Calculated properties

Formula; Symmetry; Method; Result
GaAl14Si; #38; r2SCAN meta-GGA; "Ga 4s contribution to N(E_F) in states per eV per Ga atom 0.099; Ga 4p contribution to N(E_F) in states per eV per Ga atom 0.22; Al 3p contribution to N(E_F) in states per eV per Al atom 0.23; Si 3p contribution to N(E_F) in states per eV per Si atom 0.24"
VRh2Cu; #59; r2SCAN meta-GGA; "V 3d contribution to N(E_F) in states per eV per V atom 0.86; Rh 4d contribution to N(E_F) in states per eV per Rh atom 0.47; Cu 3d contribution to N(E_F) in states per eV per Cu atom 0.10"